r2SCAN+rVV10 run on Tl2Sb3AsO12 (P312) finished: magnetic moment = 0.00 μB/formula unit
DFT-LDA run on MgNiS2 (Fd-3m) (remark: another spin order may be lower) finished: magnetic moment = 0.76 μB/formula unit